DFT results

formula; symmetry; theory; cell volume per atom [Å³ per atom]
KAgRu2O8; C2/m; DFT-r2SCAN; 15.5
HgGaPaBr6; P-31c; r2SCAN+rVV10; 37.9